Computed values

| Crystal | Symmetry | Functional | Remark | Result |
|---|---|---|---|---|
| TlAuI₆ | P1̄ | r²SCAN+rVV10 shifted to the HSE06 gap | - | n(589 nm) at 19° from c 2.86; real part of the refractive index at 589 nm with the electric field 46° off the a axis 3.45; refractive index for 589 nm light polarised at an angle of 37° to the b-axis 4.44 |
| Ga₂AsP(001) covered by Cu₂As | - | r²SCAN with HSE06 band edges | this method failed its lab check | n-type SBH 1.25 eV; p-type SBH 0.56 eV |